Calculated properties

According to r2SCAN+U, SrMn3(CO3)4 [R32] has a cell volume (hexagonal axes) of 684.0 Å³ and a number of atoms in the cell of 60.
According to PET-OMat-S (machine-learned potential), Co3NiAl3 [No. 160] has a cell volume (hexagonal axes, Z = 3) of 260.3 Å³.
At the r²SCAN level, CoNiSi [No. 62] shows a cell volume (Z = 4) of 126.0 Å³.
According to r2SCAN+rVV10, Sr5Bi3F [I4/mcm] has a cell volume of 1213 Å³ and a number of atoms in the cell of 36.